First-principles data

According to DFT-r2SCAN, Zr5Hg3 in P4/mmm has a L* value of 78, a CIELAB red-green coordinate a* of 0.00, a b* value of 2 and a colour coordinate C* (CIELAB) of 2.
At the DFT-r2SCAN level, trigonal TiNb3Ga2N2 in P3m1, #156 shows a L* value of 79, a CIELAB red-green coordinate a* of 1, a b* value of -4 and a colour coordinate C* (CIELAB) of 4.
At the r2SCAN+rVV10 level, Y3ScSb4 in Cmmm shows a L* value of 70, a CIELAB red-green coordinate a* of 1, a b* value of 1 and a colour coordinate C* (CIELAB) of 1.
According to DFT-r2SCAN, cubic HfNiPtIn in F-43m, #216 has a L* value of 71, a CIELAB red-green coordinate a* of 6, a b* value of 1 and a colour coordinate C* (CIELAB) of 6.
According to DFT-r2SCAN, TaNbAu2 in Cmm2 has a L* value of 80, a CIELAB red-green coordinate a* of -1, a b* value of 2 and a colour coordinate C* (CIELAB) of 2.
At the DFT-r2SCAN level, tetragonal La3Hf2N6 in I4/mmm, #139 shows a L* value of 55, a CIELAB red-green coordinate a* of 2, a b* value of -7 and a colour coordinate C* (CIELAB) of 7.
At the DFT-r2SCAN level, Pt8Zn2Ga in C2/m shows a L* value of 84, a CIELAB red-green coordinate a* of -1, a b* value of 4 and a colour coordinate C* (CIELAB) of 4.
At the DFT-r2SCAN level, monoclinic HfAu9 in C2/m, #12 shows a L* value of 81, a CIELAB red-green coordinate a* of 3, a b* value of 3 and a colour coordinate C* (CIELAB) of 4.
According to DFT-r2SCAN, monoclinic ordered IrSn0.75Ge0.25 in Pm, #6 has a L* value of 77, a CIELAB red-green coordinate a* of 0.00, a b* value of 3 and a colour coordinate C* (CIELAB) of 3.
At the DFT-r2SCAN level, orthorhombic MgAg4Ga2 in Fddd, #70 shows a L* value of 89, a CIELAB red-green coordinate a* of -1, a b* value of 1 and a colour coordinate C* (CIELAB) of 1.
According to DFT-r2SCAN, Y3Ir3Ga in Cmcm has a L* value of 76, a CIELAB red-green coordinate a* of 3, a b* value of 6 and a colour coordinate C* (CIELAB) of 7.
At the DFT-r2SCAN level, tetragonal SrNi4GeP2 in P4/mmm, #123 shows a L* value of 81, a CIELAB red-green coordinate a* of -1, a b* value of 13 and a colour coordinate C* (CIELAB) of 13.
At the DFT-r2SCAN level, hexagonal Nb4AuSiC2 in P-6m2, #187 shows a L* value of 76, a CIELAB red-green coordinate a* of 1, a b* value of 2 and a colour coordinate C* (CIELAB) of 2.
At the DFT-r2SCAN level, tetragonal MgCoAl5 in P4/mmm, #123 shows a L* value of 84, a CIELAB red-green coordinate a* of 1, a b* value of 3 and a colour coordinate C* (CIELAB) of 3.
According to DFT-r2SCAN, SrZnGa2Ge in Imm2 has a L* value of 80, a CIELAB red-green coordinate a* of -2, a b* value of -3 and a colour coordinate C* (CIELAB) of 4.
At the DFT-r2SCAN level, LaAg2GeSi in I4mm shows a L* value of 74, a CIELAB red-green coordinate a* of -2, a b* value of -2 and a colour coordinate C* (CIELAB) of 3.
At the DFT-r2SCAN level, hexagonal NiZn2Ga in P63/mmc, #194 shows a L* value of 79, a CIELAB red-green coordinate a* of -3, a b* value of -2 and a colour coordinate C* (CIELAB) of 3.
At the DFT-r2SCAN level, tetragonal SrMg2AuSn in I4mm, #107 shows a L* value of 82, a CIELAB red-green coordinate a* of -4, a b* value of 2 and a colour coordinate C* (CIELAB) of 5.
At the r2SCAN+U level, cubic Ba2NiPtO6 in Fm-3m, #225 shows a L* value of 38, a CIELAB red-green coordinate a* of 13, a b* value of -16 and a colour coordinate C* (CIELAB) of 20.
At the DFT-r2SCAN level, tetragonal PbZr2O2 in I4/mmm, #139 shows a L* value of 67, a CIELAB red-green coordinate a* of -1, a b* value of -11 and a colour coordinate C* (CIELAB) of 11.
At the DFT-r2SCAN level, hexagonal IrNb3Te6 in P6322, #182 shows a L* value of 70, a CIELAB red-green coordinate a* of 1, a b* value of -5 and a colour coordinate C* (CIELAB) of 6.
According to DFT-r2SCAN, orthorhombic HfIrGe in Pnma, #62 has a L* value of 76, a CIELAB red-green coordinate a* of 1, a b* value of 5 and a colour coordinate C* (CIELAB) of 5.
At the DFT-r2SCAN level, tetragonal Ni2Pd3Cu in P4/mmm, #123 shows a L* value of 85, a CIELAB red-green coordinate a* of 1, a b* value of 5 and a colour coordinate C* (CIELAB) of 5.
At the DFT-r2SCAN level, tetragonal Rh2TaGe in I4/mmm, #139 shows a L* value of 77, a CIELAB red-green coordinate a* of -1, a b* value of 1 and a colour coordinate C* (CIELAB) of 1.